Calculated properties

| Compound | Space group | Case | Theory | E<sub>vac</sub> − E<sub>CBM</sub> [eV] |
|---|---|---|---|---|
| CdAg<sub>2</sub>P<sub>2</sub>S<sub>6</sub> | - | nanosheet | HISS | 3.44 |
| (100)-oriented Sc<sub>4</sub>GeO<sub>8</sub> surface | C2/m | 5.0 Å thin film | LDA | 3.74 |
| (100)-oriented La<sub>2</sub>CaSe<sub>4</sub> surface | I-42d | terminated by half a plane of Se over 2 Ca, from the bulk band edges | r2SCAN+rVV10 | 2.78 |
| (10-17)-oriented ScYN<sub>2</sub> surface | R-3m | terminated by half a plane of Y over N, from the bulk band edges | r²SCAN | 2.31 |
| CaB2O(OH)6·2H2O | P-1 | (100) surface, ending in half a plane of H over O, H, half a plane of H and H, from the bulk band edges | r2SCAN+rVV10 | 0.93 |
| HfTeSe<sub>4</sub> | C2/m | nanosheet, 2 layers thick | r2SCAN+D3(BJ) | 4.61 |
| (001)-oriented ordered Mg<sub>0.25</sub>Cd<sub>0.5</sub>Zn<sub>0.25</sub>Se surface | I-4 | terminated by half a plane of CdZn over 2 Se, from the bulk band edges | HSE | 4.52 |
| (11-1)-oriented ordered CuIn<sub>0.5</sub>Ga<sub>0.5</sub>TeSe surface | C2 | terminated by Se over In, from the bulk band edges | r2SCAN+rVV10 | 4.73 |
| (31-1)-oriented SbS<sub>2</sub> surface | C2/m | terminated by S over Sb, from the bulk band edges | r2SCAN+rVV10 | 4.44 |
| (103)-oriented bismuth oxysulfide surface | I4/mmm | terminated by O over Bi, from the bulk band edges | r²SCAN | 4.09 |
| (100)-oriented HfSi<sub>2</sub>O<sub>6</sub> surface | C2/c | terminated by 2 O over Si and O, from the bulk band edges | HSE | 2.21 |
| Bi<sub>2</sub>S<sub>2</sub>Te | R-3m | nanosheet, 3 layers thick | HSE06+D3 | 4.76 |